{"compound": "A15 Mo3Ga", "space_group": "Pm-3n", "method": "r2SCAN", "absorption of a small sphere in water (400 to 700 nm) [μm²/μm³]": 8.8, "absorption of a small sphere in water (700 to 1350 nm) [μm²/μm³]": 3.3}
{"compound": "Nb5 Ru6 Sb1", "space_group": "Immm, No. 71", "method": "r2SCAN", "absorption of a small sphere in water (400 to 700 nm) [μm²/μm³]": 7.0, "absorption of a small sphere in water (700 to 1350 nm) [μm²/μm³]": 2.8}
{"compound": "Sc2Ni2Sn", "space_group": "P4/mbm", "method": "r2SCAN", "absorption of a small sphere in water (400 to 700 nm) [μm²/μm³]": 15, "absorption of a small sphere in water (700 to 1350 nm) [μm²/μm³]": 4.7}
{"compound": "Y3SnS2", "space_group": "Immm", "method": "r2SCAN", "absorption of a small sphere in water (400 to 700 nm) [μm²/μm³]": 17, "absorption of a small sphere in water (700 to 1350 nm) [μm²/μm³]": 12}
{"compound": "In1 O1 Sc3", "space_group": "Cmcm, No. 63", "method": "r2SCAN", "absorption of a small sphere in water (400 to 700 nm) [μm²/μm³]": 20, "absorption of a small sphere in water (700 to 1350 nm) [μm²/μm³]": 7.8}
{"compound": "Ni2 W1 Zn1", "space_group": "P4/mmm, No. 123", "method": "r2SCAN", "absorption of a small sphere in water (400 to 700 nm) [μm²/μm³]": 14, "absorption of a small sphere in water (700 to 1350 nm) [μm²/μm³]": 4.7}
{"compound": "Ag2 Al3 Y1", "space_group": "P6/mmm, No. 191", "method": "r2SCAN", "absorption of a small sphere in water (400 to 700 nm) [μm²/μm³]": 12, "absorption of a small sphere in water (700 to 1350 nm) [μm²/μm³]": 4.2}
{"compound": "Al1 Ba1 Cu1", "space_group": "P4/nmm, No. 129", "method": "r²SCAN+rVV10", "absorption of a small sphere in water (400 to 700 nm) [μm²/μm³]": 28, "absorption of a small sphere in water (700 to 1350 nm) [μm²/μm³]": 5.6}
{"compound": "H1 Sc1 Sn1", "space_group": "P-6m2, No. 187", "method": "r2SCAN", "absorption of a small sphere in water (400 to 700 nm) [μm²/μm³]": 12, "absorption of a small sphere in water (700 to 1350 nm) [μm²/μm³]": 7.1}
{"compound": "Co1 Si1 Sr1", "space_group": "P4/nmm, No. 129", "method": "r²SCAN+rVV10", "absorption of a small sphere in water (400 to 700 nm) [μm²/μm³]": 25, "absorption of a small sphere in water (700 to 1350 nm) [μm²/μm³]": 9.2}
{"compound": "Mg1 Pt3 Si4 Sr2", "space_group": "P-4m2, No. 115", "method": "r2SCAN", "absorption of a small sphere in water (400 to 700 nm) [μm²/μm³]": 30, "absorption of a small sphere in water (700 to 1350 nm) [μm²/μm³]": 6.3}
{"compound": "As3 Ca1 Rh6 Si1", "space_group": "P-6m2, No. 187", "method": "r2SCAN", "absorption of a small sphere in water (400 to 700 nm) [μm²/μm³]": 13, "absorption of a small sphere in water (700 to 1350 nm) [μm²/μm³]": 4.8}
{"compound": "Ru3 Sc2 Ta1", "space_group": "P4/mmm, No. 123", "method": "r2SCAN", "absorption of a small sphere in water (400 to 700 nm) [μm²/μm³]": 11, "absorption of a small sphere in water (700 to 1350 nm) [μm²/μm³]": 5.4}
{"compound": "Al3 Ir2 Pd1", "space_group": "P4/mmm, No. 123", "method": "r2SCAN", "absorption of a small sphere in water (400 to 700 nm) [μm²/μm³]": 20, "absorption of a small sphere in water (700 to 1350 nm) [μm²/μm³]": 6.6}
{"compound": "Ag1 La2 Ni3 Sb4", "space_group": "P-4m2, No. 115", "method": "r2SCAN", "absorption of a small sphere in water (400 to 700 nm) [μm²/μm³]": 16, "absorption of a small sphere in water (700 to 1350 nm) [μm²/μm³]": 6.5}
{"compound": "Cr1 S2 Sb1", "space_group": "R-3m, No. 166", "method": "r2SCAN", "absorption of a small sphere in water (400 to 700 nm) [μm²/μm³]": 17, "absorption of a small sphere in water (700 to 1350 nm) [μm²/μm³]": 8.9}
{"compound": "Hf3 Ir12 V1", "space_group": "P4/mmm, No. 123", "method": "r2SCAN", "absorption of a small sphere in water (400 to 700 nm) [μm²/μm³]": 10, "absorption of a small sphere in water (700 to 1350 nm) [μm²/μm³]": 4.0}
{"compound": "Ba6Ag5Ga", "space_group": "Immm", "method": "r2SCAN", "absorption of a small sphere in water (400 to 700 nm) [μm²/μm³]": 24, "absorption of a small sphere in water (700 to 1350 nm) [μm²/μm³]": 14}
{"compound": "Al2 Ir2 Ni1 Ti3 Zn1", "space_group": "Amm2, No. 38", "method": "r2SCAN", "absorption of a small sphere in water (400 to 700 nm) [μm²/μm³]": 11, "absorption of a small sphere in water (700 to 1350 nm) [μm²/μm³]": 3.0}
{"compound": "Ir3 Pd1 Ti4", "space_group": "Pmma, No. 51", "method": "r2SCAN", "absorption of a small sphere in water (400 to 700 nm) [μm²/μm³]": 11, "absorption of a small sphere in water (700 to 1350 nm) [μm²/μm³]": 5.0}
{"compound": "Ga3 Zn1 Zr3", "space_group": "C2/m, No. 12", "method": "r2SCAN", "absorption of a small sphere in water (400 to 700 nm) [μm²/μm³]": 15, "absorption of a small sphere in water (700 to 1350 nm) [μm²/μm³]": 6.2}
{"compound": "Ag1 Pd1 Se4", "space_group": "P2/m, No. 10", "method": "r2SCAN", "absorption of a small sphere in water (400 to 700 nm) [μm²/μm³]": 20, "absorption of a small sphere in water (700 to 1350 nm) [μm²/μm³]": 4.7}
{"compound": "Ge2 Pd8 Si1", "space_group": "C2/m, No. 12", "method": "r2SCAN", "absorption of a small sphere in water (400 to 700 nm) [μm²/μm³]": 18, "absorption of a small sphere in water (700 to 1350 nm) [μm²/μm³]": 6.0}
{"compound": "Co6 Ge6 Hf1", "space_group": "P6/mmm, No. 191", "method": "r2SCAN", "absorption of a small sphere in water (400 to 700 nm) [μm²/μm³]": 13, "absorption of a small sphere in water (700 to 1350 nm) [μm²/μm³]": 5.8}
{"compound": "Fe5 Ir1 Si2", "space_group": "P-4m2, No. 115", "method": "r2SCAN", "absorption of a small sphere in water (400 to 700 nm) [μm²/μm³]": 14, "absorption of a small sphere in water (700 to 1350 nm) [μm²/μm³]": 5.8}
{"compound": "Ga1 Si1 Sr2", "space_group": "P2₁/m, No. 11", "method": "r2SCAN", "absorption of a small sphere in water (400 to 700 nm) [μm²/μm³]": 14, "absorption of a small sphere in water (700 to 1350 nm) [μm²/μm³]": 5.0}
{"compound": "YbCuGe", "space_group": "P63/mmc", "method": "r2SCAN", "absorption of a small sphere in water (400 to 700 nm) [μm²/μm³]": 33, "absorption of a small sphere in water (700 to 1350 nm) [μm²/μm³]": 4.4}
{"compound": "Bi1 C2 Ge1 Zr4", "space_group": "P-6m2, No. 187", "method": "r2SCAN", "absorption of a small sphere in water (400 to 700 nm) [μm²/μm³]": 16, "absorption of a small sphere in water (700 to 1350 nm) [μm²/μm³]": 6.2}
{"compound": "Hf1 Zn3 Zr1", "space_group": "Cmcm, No. 63", "method": "r2SCAN", "absorption of a small sphere in water (400 to 700 nm) [μm²/μm³]": 19, "absorption of a small sphere in water (700 to 1350 nm) [μm²/μm³]": 7.2}
{"compound": "Ba4 F19 Mg6", "space_group": "I23, No. 197", "method": "r2SCAN", "absorption of a small sphere in water (400 to 700 nm) [μm²/μm³]": 4.4, "absorption of a small sphere in water (700 to 1350 nm) [μm²/μm³]": 8.8}
{"compound": "Ag2 In1 Y2", "space_group": "P4/mbm, No. 127", "method": "r2SCAN", "absorption of a small sphere in water (400 to 700 nm) [μm²/μm³]": 20, "absorption of a small sphere in water (700 to 1350 nm) [μm²/μm³]": 6.1}
{"compound": "Al16 Ir3 Sc4", "space_group": "P4/mmm, No. 123", "method": "r2SCAN", "absorption of a small sphere in water (400 to 700 nm) [μm²/μm³]": 13, "absorption of a small sphere in water (700 to 1350 nm) [μm²/μm³]": 3.9}